DFT results

Ni₂Y₃Zn (P4/mmm)
functional: r2SCAN
average volume of yttrium atoms by Bader partitioning: 16.3 Å³
average volume of nickel atoms by Bader partitioning: 23.6 Å³
average volume of zinc atoms by Bader partitioning: 25.4 Å³